Simulation summary

According to r2SCAN+U, F5PuRb [P-1] has an atomic volume of 17 Å³/atom.
At the r2SCAN level, MgMoN2 [P63/mmc] shows a direction-averaged coefficient of linear thermal expansion (CLTE) at room temperature of 5.6 ppm/K, an average linear CTE (300–1000 K) of 7.2 ppm/K, a direction-averaged linear thermal expansivity at room temperature from a full quasi-harmonic calculation of 5.7 ppm/K, a thermodynamic Gruneisen parameter (300 K) of 1.48, an isochoric temperature derivative of pressure at room temperature of 4.3 MPa/K and a zero-point volume expansion of 0.78 % of volume.
At the r2SCAN+rVV10 level, Re3Te4Br [P-1] shows an energy above the ground-state hull of 0.0 meV/atom, a cohesion energy of 4.67 eV per atom, a mass density of 9.01 g cm⁻³ and an E_form (SOC) of -0.200 eV per atom.
According to r2SCAN, OSc [P6_3/m] has a DOS at EF of 0.15 per eV per atom.
According to r2SCAN+rVV10, RbK5I6 [C2/m] has a formation energy from the elements of -1.7 eV per atom.
At the r2SCAN level, Lu3S4 [Cmmm] shows a net magnetization of 0.0 Bohr magnetons per atom.
According to r2SCAN, Cu4O5Pt [P2/m] (at 600 K) has a lattice thermal conductivity of 14 W/m-K, a kL (no isotope scattering) of 14 W/m-K, a phonon thermal conductivity for a grain size of 100 nm of 9.4 W/m-K, a thermal diffusivity due to phonons of 4.0 mm²/s, a constant-volume heat capacity of 3.46 MJ/(m³ K) and a Cv-weighted anharmonic phonon linewidth as % of frequency of 1.9.
At the r2SCAN level, the IrGa–6H-SiC(0001) interface shows an interfacial energy γ of 0.92 J m-2.
At the HSE06 level, Ca3P6Th2Zr [C2/m] shows a computed band gap Eg of 0.5 eV.
At the r2SCAN with spin–orbit coupling level, BaSb2 [P2_1/m] (remark: The undoped crystal's own electrons and holes change the coefficient by 10 μV/K or more up to 10²⁰ per cm³ at 300 K, up to 10²⁰ at 600 K and up to 10²⁰ at 900 K, and the second set's often at heavier doping and lower temperature too. Those values, of which some even have their sign reversed, hang on the overlap, and on giving electrons and holes the same relaxation time. r2SCAN can close a real gap. HSE06 gives these bands no gap) shows a Seebeck coefficient S of the undoped material in its most conductive direction at room temperature of -62 μV/K, a Seebeck coefficient S of the undoped material in its most conductive direction at 600 K of -67 μV/K, a Seebeck coefficient S of the undoped material in its most conductive direction at 900 K of -63 μV/K, a 300 K undoped thermopower along the axis of second-highest σ of 61 μV/K, a 600 K undoped thermopower along the axis of second-highest σ of 68 μV/K and a 900 K undoped thermopower along the axis of second-highest σ of 49 μV/K.
According to r2SCAN, RhF4 [Fdd2] has an energy above the ground-state hull of 0.0 meV/atom, a cohesion energy of 3.44 eV per atom and a mass density of 4.73 g cm⁻³.
At the r2SCAN level, KVO2(SO4)·H2O [P2_12_12_1] shows a m*_DOS (electrons) of 9.1 m0, a conduction-band effective DOS at room temperature of 6.9e+20 cm^-3, an E_CB2 − E_CB1 of 0.00 eV, a mh of 7.8 m0, a valence band DOS mass of 9.8 m0 and a Nv at room temperature of 7.7e+20 cm^-3.
According to optB86b-vdW, B6C8LiN6 [Pmm2] has a formation energy from the elements of -0.8 eV per atom.
According to PBEsol+DMFT, AsNb2Ti [I-4] has a maximum PM-phase persistent d-shell moment of 0.127 Bohr magnetons, a max. instantaneous d moment of 1.749 Bohr magnetons and a quasiparticle mass renormalization of 1.141.
At the r2SCAN with HSE06 band edges level, a lanthanum-site vacancy (V_La) in CuGeLa3S7 [P6_3] (in the growth that favours it most) (remark: further charges may be stable) shows an E_form (EF at midgap) of 1.45 eV.
At the r2SCAN level, CaFHO [R3m] (+0.8% biaxial strain in the (0001) plane) shows a lowest Γ-point phonon frequency excluding acoustic modes (imaginary reported as negative) of 239.5 cm-1, an average high-frequency dielectric constant of 2.167, a directionally averaged long-wavelength refractive index of 1.472 and a refractive index difference ne − no of -0.057.